Computed values

Calculations on a (110)-oriented SnPtCoMn surface (F-43m, #216) (slab: large) with r2SCAN yield an E_ads(O) from r2SCAN of 0.13 eV.